Ac₂CoGe in R3m, rhombohedral
functional: r²SCAN+rVV10
magnetic moment per formula unit: 0.75 μB

AgNiO₂ in C2/m, monoclinic
functional: r2SCAN
remark: the magnetic order is undecided
magnetic moment: 0.35 μB per formula unit

L10 CoNi
functional: r2SCAN
magnetic moment: 2.6 μB/formula unit

Ba₂TeClF₂ in Cmmm, orthorhombic
functional: r2SCAN
total magnetic moment: 0.00 μB per formula unit

NbMn in Cmmm, orthorhombic
functional: r2SCAN
remark: another spin order may be lower
net magnetic moment: 2.05 μB per formula unit

RbLi₄Sb₄ in Immm, orthorhombic
functional: r²SCAN+rVV10
total spin moment: 0.00 μB per formula unit

CsNiF₄ in P6̄2m, hexagonal
functional: r²SCAN+U
magnetic moment: 0.00 μB/formula unit

KCdSb in P4/nmm, tetragonal
functional: r²SCAN+rVV10
total spin moment: 0.00 μB per formula unit

Li₂AgSi in F4̄3m, cubic
functional: r²SCAN+rVV10
net magnetic moment: 0.00 μB per formula unit

HfTiGa3Sb in Cmcm
functional: r2SCAN
total spin moment per formula unit: 0.00 μB

Ge₃N₄ in Pnma, orthorhombic
functional: r2SCAN
magnetic moment per formula unit: 0.00 μB

Sr₄AcAsSe₄ in P4/nmm, tetragonal
functional: r²SCAN+rVV10
net moment per formula unit: 0.00 μB

HfCrZn₁₁ in C2/m, monoclinic
functional: r2SCAN
net magnetic moment per f.u.: 0.00 μ_B

Pb2Cu2S2F3 in P4/nmm
functional: r2SCAN
remark: the magnetic order is undecided
net magnetic moment: 0.64 μB per formula unit

Cs₂Mg₂(NH₂)Cl₅ in Amm2, orthorhombic
functional: r²SCAN+rVV10
net magnetic moment: 0.00 μB per formula unit

HfNb2Se6 in C2/m
functional: r²SCAN+rVV10
total magnetic moment: 0.00 μB/formula unit